| Formula | Symmetry | Functional | Result |
|---|---|---|---|
| RbScGeBr$_{6}$ | P312, #149 | r²SCAN | mass per unit volume 3.435 g cm⁻³; avg. NN distance r$_{NN}$ 2.763 angstrom; lattice parameter a 7.080 angstrom; length of lattice vector c 7.601 angstrom; mean Br–neighbor distance (2 nearest neighbors) 2.729 angstrom |
| La$_{2}$Ru$_{3}$IrGe$_{4}$ | P-4m2, #115 | r²SCAN | Re ε$_{r}$ at 633 nm wavelength 7.6; imaginary permittivity ε″ at 633 nm 15 |